Calculated properties

With r²SCAN+rVV10, we obtain for ZrRu(100) deposited on AlInN2(010) [wurtzite (10-10)] (remark: this method failed a lab check: work of separation) an ideal work of separation of 3.13 J/m^2.
Calculations on Zr2Ni(110) deposited on Cu3Al(100) with r²SCAN+rVV10 yield an ideal work of separation of 3.61 J/m^2, a d_min (film–substrate) of 2.78 angstrom and a contact potential of -1.49 eV.
With r²SCAN+rVV10, we obtain for PdSe2(001) deposited on Ge(110), coincidence cell 2 an ideal work of separation of 0.698 J/m^2, a d_min (film–substrate) of 2.53 angstrom and an interface dipole (ID) of 0.194 eV.
With r²SCAN+rVV10, we obtain for BaCl2(101) deposited on triclinic HfZrO4(110) [baddeleyite (110)] an ideal work of separation of 0.945 J/m^2, a d_min (film–substrate) of 2.49 angstrom and an interface dipole (ID) of 0.644 eV.